Simulation summary

MgRu2Te5 (Pmn21) | PET-MAD, harmonic, at constant volume, on a structure that the potential relaxed and DFT didn't | constant-volume heat capacity CV at 298 K (MLIP, harmonic approximation) 190.4 J/(mol K)
ZrNb2C2 (No. 166) | a learned potential, harmonic, at constant volume, without any electrons' part, on a structure that the potential relaxed and DFT didn't | constant-volume heat capacity CV at 298 K (MLIP, harmonic approximation) 95.0 J/(mol K)
Ru3As2 (No. 12) | PET-MAD, harmonic, at constant volume, on a structure that the potential relaxed and DFT didn't | constant-volume heat capacity CV at 298 K (MLIP, harmonic approximation) 117.5 J/(mol K)
Cu2CSe3 (No. 1) | PET-MAD, harmonic, at constant volume, on a structure that the potential relaxed and DFT didn't | constant-volume heat capacity CV at 298 K (MLIP, harmonic approximation) 128.4 J/(mol K)
CaAu3BiF2 (P21/m) | a learned potential, harmonic, at constant volume, without any electrons' part, on a structure that the potential relaxed and DFT didn't | constant-volume heat capacity CV at 298 K (MLIP, harmonic approximation) 163.1 J/(mol K)
GdZnSi (No. 187) | a learned potential, harmonic, at constant volume, without any electrons' part, on a structure that the potential relaxed and DFT didn't | constant-volume heat capacity CV at 298 K (MLIP, harmonic approximation) 69.3 J/(mol K)
BaSnNbN3 (No. 33) | PET-MAD, harmonic, at constant volume, on a structure that the potential relaxed and DFT didn't | constant-volume heat capacity CV at 298 K (MLIP, harmonic approximation) 120.0 J/(mol K)
LaZr3N5 (No. 63) | PET-MAD, harmonic, at constant volume, on a structure that the potential relaxed and DFT didn't | constant-volume heat capacity CV at 298 K (MLIP, harmonic approximation) 177.3 J/(mol K)
HfZrN (No. 156) | a learned potential, harmonic, at constant volume, without any electrons' part, on a structure that the potential relaxed and DFT didn't | constant-volume heat capacity CV at 298 K (MLIP, harmonic approximation) 63.6 J/(mol K)
Sc2C (R-3m) | a learned potential, harmonic, at constant volume, on a structure that the potential relaxed and DFT didn't | constant-volume heat capacity CV at 298 K (MLIP, harmonic approximation) 60.9 J/(mol K)
LaHfO (No. 51) | PET-MAD, harmonic, at constant volume, on a structure that the potential relaxed and DFT didn't | constant-volume heat capacity CV at 298 K (MLIP, harmonic approximation) 69.9 J/(mol K)
wolframite-type manganese molybdate (MnMoO4) | a learned potential, harmonic, at constant volume, without any electrons' part, on a structure that the potential relaxed and DFT didn't | constant-volume heat capacity CV at 298 K (MLIP, harmonic approximation) 111.6 J/(mol K) [expt.: MnMoO4 (C2/m): heat capacity 124.1 J/(mol K) (298 K)]
Ca2PN3 (No. 64) | a learned potential, harmonic, at constant volume, without any electrons' part, on a structure that the potential relaxed and DFT didn't | constant-volume heat capacity CV at 298 K (MLIP, harmonic approximation) 102.6 J/(mol K)
Na2MgMnF6 (No. 14) | a learned potential, harmonic, at constant volume, on a structure that the potential relaxed and DFT didn't | constant-volume heat capacity CV at 298 K (MLIP, harmonic approximation) 215 J/(mol K)
nitrosonium hexafluorophosphate ((NO)(PF6)) (No. 1) | a learned potential, harmonic, at constant volume, on a structure that the potential relaxed and DFT didn't | constant-volume heat capacity CV at 298 K (MLIP, harmonic approximation) 158.4 J/(mol K)
ordered Sn0.5Ge0.5O2 (No. 13) | PET-MAD, harmonic, at constant volume, on a structure that the potential relaxed and DFT didn't | constant-volume heat capacity CV at 298 K (MLIP, harmonic approximation) 53.1 J/(mol K)
Gd2Zn2O5 (No. 6) | PET-OMat, harmonic, at constant volume, on a structure that the potential relaxed and DFT didn't | constant-volume heat capacity CV at 298 K (MLIP, harmonic approximation) 188.1 J/(mol K)
Mg7Zn4SnO12 (No. 156) | a learned potential, harmonic, at constant volume, without any electrons' part, on a structure that the potential relaxed and DFT didn't | constant-volume heat capacity CV at 298 K (MLIP, harmonic approximation) 485 J/(mol K)
YAu3O6 (Pmmn) | PET-MAD, harmonic, at constant volume, on a structure that the potential relaxed and DFT didn't | constant-volume heat capacity CV at 298 K (MLIP, harmonic approximation) 192 J/(mol K)
PtGa2SiS6 (No. 2) | PET-MAD, harmonic, at constant volume, on a structure that the potential relaxed and DFT didn't | constant-volume heat capacity CV at 298 K (MLIP, harmonic approximation) 217 J/(mol K)
ScSnSbS5 (No. 11) | PET-MAD, harmonic, at constant volume, on a structure that the potential relaxed and DFT didn't | constant-volume heat capacity CV at 298 K (MLIP, harmonic approximation) 182.4 J/(mol K)
CaAuGaO4 (P21/c) | PET-MAD, harmonic, at constant volume, on a structure that the potential relaxed and DFT didn't | constant-volume heat capacity CV at 298 K (MLIP, harmonic approximation) 135.8 J/(mol K)
Ca3HgO4 (No. 59) | a learned potential, harmonic, at constant volume, without any electrons' part, on a structure that the potential relaxed and DFT didn't | constant-volume heat capacity CV at 298 K (MLIP, harmonic approximation) 168.0 J/(mol K)
Mn5Si3-type pentatitanium trisilicide (Ti5Si3) | a learned potential, harmonic, at constant volume, without any electrons' part, on a structure that the potential relaxed and DFT didn't | constant-volume heat capacity CV at 298 K (MLIP, harmonic approximation) 172.0 J/(mol K) [expt.: heat capacity 187 J/(mol K) (298.15 K)]
potassium ferrite (KFeO2) (No. 33) | a learned potential, harmonic, at constant volume, on a structure that the potential relaxed and DFT didn't | constant-volume heat capacity CV at 298 K (MLIP, harmonic approximation) 81.6 J/(mol K)
Cd4AlPTe4 (No. 4) | PET-MAD, harmonic, at constant volume, on a structure that the potential relaxed and DFT didn't | constant-volume heat capacity CV at 298 K (MLIP, harmonic approximation) 236 J/(mol K)
WIr3Si4 (P21/m) | PET-MAD, harmonic, at constant volume, on a structure that the potential relaxed and DFT didn't | constant-volume heat capacity CV at 298 K (MLIP, harmonic approximation) 176.8 J/(mol K)
PrZn3WN5 (No. 4) | PET-OMat, harmonic, at constant volume, on a structure that the potential relaxed and DFT didn't | constant-volume heat capacity CV at 298 K (MLIP, harmonic approximation) 198 J/(mol K)
Na11AgAl4F24 (No. 146) | a learned potential, harmonic, at constant volume, without any electrons' part, on a structure that the potential relaxed and DFT didn't | constant-volume heat capacity CV at 298 K (MLIP, harmonic approximation) 828 J/(mol K)
Zn2BeS3 (Cmc21), element: Be | a learned potential, harmonic, at constant volume, without any electrons' part, on a structure that the potential relaxed and DFT didn't | constant-volume heat capacity CV at 298 K (MLIP, harmonic approximation) 125.4 J/(mol K)
Ba5OS4 (R-3m) | a learned potential, harmonic, at constant volume, on a structure that the potential relaxed and DFT didn't | constant-volume heat capacity CV at 298 K (MLIP, harmonic approximation) 238 J/(mol K)
Nb5TcNi2B6 (No. 38), element: Tc | a learned potential, harmonic, at constant volume, without any electrons' part, on a structure that the potential relaxed and DFT didn't | constant-volume heat capacity CV at 298 K (MLIP, harmonic approximation) 267 J/(mol K)